{"compound": "WZ indium monophosphide (InP)", "method": "r2SCAN meta-GGA", "entropy at 298.15 K [J/(mol K)]": 63.54, "experiment": "InP (F-43m): standard entropy 59.8 J/(mol K) (298 K)"}
{"compound": "ScZrN2", "space_group": "R-3m", "method": "r2SCAN meta-GGA", "energy above hull [meV/atom]": 11, "cohesive energy [eV/atom]": 6.92, "states at Fermi level [per eV per atom]": 0.24, "unenhanced Sommerfeld coefficient [mJ/(mol K²)]": 2.28, "density [g/cm³]": 5.82}
{"compound": "CrIr3", "space_group": "Pm-3m", "system": "+0.75% shear strain between [110] and [001]", "method": "PBEsol+DMFT", "electronic heat capacity coefficient γ [mJ/(mol K²)]": 16.188}
{"compound": "PtCoO2 delafossite", "method": "PET-OMAD-S (machine-learned potential)", "entropy at 298.15 K [J/(mol K)]": 67.48}
{"compound": "In2GeTe", "space_group": "I-42d", "method": "r2SCAN+rVV10", "isochoric heat capacity (50 K) [J/(mol K)]": 46.4, "isochoric heat capacity (100 K) [J/(mol K)]": 75.2, "isochoric heat capacity (200 K) [J/(mol K)]": 92.0, "isochoric heat capacity (298 K) [J/(mol K)]": 96.0, "isochoric heat capacity (600 K) [J/(mol K)]": 98.8, "isochoric heat capacity (1000 K) [J/(mol K)]": 99.6}
{"compound": "CoNi3Ge4", "space_group": "Pm", "method": "r2SCAN meta-GGA", "energy above hull [meV/atom]": 0.0, "cohesive energy [eV/atom]": 4.50, "states at Fermi level [per eV per atom]": 0.31, "unenhanced Sommerfeld coefficient [mJ/(mol K²)]": 5.76, "density [g/cm³]": 8.29}
{"compound": "non-crystalline SnO2-In2O3-Ga2O3 (21.8 mol% In2O3 and 19 mol% Ga2O3, balance SnO2)", "method": "r2SCAN+rVV10", "remark": "a learned potential made the glass", "vibrational entropy at 300 K [k_B per atom]": 2.44, "zero-point energy [meV/atom]": 67.1}
{"compound": "Sc3Fe2Zn", "space_group": "P4/mmm", "method": "r2SCAN meta-GGA", "energy above hull [meV/atom]": 130, "cohesive energy [eV/atom]": 3.91, "states at Fermi level [per eV per atom]": 0.60, "unenhanced Sommerfeld coefficient [mJ/(mol K²)]": 8.46, "density [g/cm³]": 4.92}
{"compound": "CuFeIrS4", "space_group": "Imma", "method": "r2SCAN meta-GGA", "energy above hull [meV/atom]": 57, "cohesive energy [eV/atom]": 4.40, "states at Fermi level [per eV per atom]": 0.19, "unenhanced Sommerfeld coefficient [mJ/(mol K²)]": 3.15, "density [g/cm³]": 6.33, "formation energy with spin-orbit coupling [eV/atom]": -0.475}
{"compound": "LaY2Ge4", "space_group": "Immm", "method": "r2SCAN meta-GGA", "energy above hull [meV/atom]": 23, "cohesive energy [eV/atom]": 4.83, "states at Fermi level [per eV per atom]": 0.39, "unenhanced Sommerfeld coefficient [mJ/(mol K²)]": 6.37, "density [g/cm³]": 6.22}
{"compound": "HfTaZn4", "space_group": "F-43m", "method": "r2SCAN meta-GGA", "energy above hull [meV/atom]": 30, "cohesive energy [eV/atom]": 3.56, "states at Fermi level [per eV per atom]": 0.52, "unenhanced Sommerfeld coefficient [mJ/(mol K²)]": 7.32, "density [g/cm³]": 11.22, "formation energy with spin-orbit coupling [eV/atom]": -0.194}
{"compound": "Hf2Ni9Ge", "space_group": "P4/mmm", "method": "r2SCAN, harmonic, at constant volume", "harmonic heat capacity at 298 K by r2SCAN [J/(mol K)]": 280}
{"compound": "strontium magnesium tungstate (Sr2MgWO6)", "space_group": "I4/m", "method": "r2SCAN, harmonic", "ratio of the lowest phonon gap's upper edge to its lower (1 if there is no gap) by r2SCAN": 1.15, "zero-point energy by r2SCAN [meV per atom]": 62.2, "vibrational entropy at 298 K by r2SCAN [J/(mol K)]": 220}
{"compound": "Ta2V2AuC3", "space_group": "P6_3/mmc", "method": "r2SCAN meta-GGA", "energy above hull [meV/atom]": 40, "cohesive energy [eV/atom]": 7.00, "states at Fermi level [per eV per atom]": 0.63, "unenhanced Sommerfeld coefficient [mJ/(mol K²)]": 11.92, "density [g/cm³]": 12.12, "formation energy with spin-orbit coupling [eV/atom]": -0.561}
{"compound": "La2Y2Sn2O", "space_group": "I4/mmm", "method": "r2SCAN meta-GGA", "energy above hull [meV/atom]": 0.0, "cohesive energy [eV/atom]": 5.22, "states at Fermi level [per eV per atom]": 0.34, "unenhanced Sommerfeld coefficient [mJ/(mol K²)]": 5.53, "density [g/cm³]": 6.20, "formation energy with spin-orbit coupling [eV/atom]": -1.584}
{"compound": "WPt2Ni", "space_group": "I-4m2", "method": "PBEsol+DMFT", "electronic heat capacity coefficient γ [mJ/(mol K²)]": 6.644}
{"compound": "Tl2CuCrS4", "space_group": "Fddd", "method": "r2SCAN meta-GGA", "energy above hull [meV/atom]": 57, "cohesive energy [eV/atom]": 3.46, "states at Fermi level [per eV per atom]": 0.27, "unenhanced Sommerfeld coefficient [mJ/(mol K²)]": 5.04, "density [g/cm³]": 5.59, "formation energy with spin-orbit coupling [eV/atom]": -0.498}
{"compound": "FeCu6Zn12", "space_group": "R-3", "method": "r2SCAN meta-GGA", "energy above hull [meV/atom]": 50, "cohesive energy [eV/atom]": 2.46, "states at Fermi level [per eV per atom]": 0.27, "unenhanced Sommerfeld coefficient [mJ/(mol K²)]": 12.3, "density [g/cm³]": 8.09}
{"compound": "La3GeSe6", "space_group": "Cmc2_1", "method": "r2SCAN+rVV10", "energy above hull [meV/atom]": 91, "cohesive energy [eV/atom]": 5.06, "states at Fermi level [per eV per atom]": 0.38, "unenhanced Sommerfeld coefficient [mJ/(mol K²)]": 8.9, "density [g/cm³]": 5.40}
{"compound": "LiFe2B2", "space_group": "I4/mmm", "system": "on the lattice of MgFe2B2", "method": "PBEsol+DMFT", "electronic heat capacity coefficient γ [mJ/(mol K²)]": 29.440}
{"compound": "LaRhSn2", "space_group": "Cmcm", "method": "r2SCAN meta-GGA", "energy above hull [meV/atom]": 0.0, "cohesive energy [eV/atom]": 4.82, "states at Fermi level [per eV per atom]": 0.45, "unenhanced Sommerfeld coefficient [mJ/(mol K²)]": 4.20, "density [g/cm³]": 7.98, "formation energy with spin-orbit coupling [eV/atom]": -0.841}
{"compound": "Y3Ru2Sn3", "space_group": "C2/m", "method": "r2SCAN meta-GGA", "energy above hull [meV/atom]": 115, "cohesive energy [eV/atom]": 4.91, "states at Fermi level [per eV per atom]": 0.50, "unenhanced Sommerfeld coefficient [mJ/(mol K²)]": 9.36, "density [g/cm³]": 7.21, "formation energy with spin-orbit coupling [eV/atom]": -0.566}
{"compound": "BiIn2SbO8", "space_group": "Cmmm", "method": "r2SCAN meta-GGA", "isochoric heat capacity (50 K) [J/(mol K)]": 37, "isochoric heat capacity (100 K) [J/(mol K)]": 100, "isochoric heat capacity (200 K) [J/(mol K)]": 182, "isochoric heat capacity (298 K) [J/(mol K)]": 229, "isochoric heat capacity (600 K) [J/(mol K)]": 277, "isochoric heat capacity (1000 K) [J/(mol K)]": 292}
{"compound": "LiY2Ti2O5S2", "space_group": "Immm", "method": "r2SCAN meta-GGA", "energy above hull [meV/atom]": 46, "cohesive energy [eV/atom]": 6.29, "states at Fermi level [per eV per atom]": 0.15, "unenhanced Sommerfeld coefficient [mJ/(mol K²)]": 4.1, "density [g/cm³]": 4.21}